1. Ga4NP3 (R3m): HSE conventional cell volume (hexagonal axes, Z = 3) 433.4 Å³
2. K2Li2Cd2Se3S (C2, no. 5): GGA-PBEsol unit-cell volume 489.0 Å³, number of atoms in the cell 20
3. C6H3Cl3 (C2/c): HSE06+D3 conventional cell volume 731.4 Å³, number of atoms in the cell 48, volume per atom 15.24 Å³
4. cubic BaF2: r²SCAN unit-cell volume (Z = 4) 237.7 Å³
5. Ba2TiSnSe6 (Fm-3m, no. 225): LDA volume of the unit cell 1055 Å³, number of formula units Z 4, volume per atom 26.38 Å³
6. Cu3Sn2 (C2/m, no. 12): PET-OMAD-S (machine-learned potential) volume of the conventional unit cell (Z = 2) 164.9 Å³
7. InGaO3 (R32): RPBE volume of the conventional unit cell (hexagonal axes, Z = 6) 363.8 Å³
8. Li5Zn (P-62m, no. 189): GGA-PBE unit-cell volume (6 atoms) 104.3 Å³, volume per atom 17.38 Å³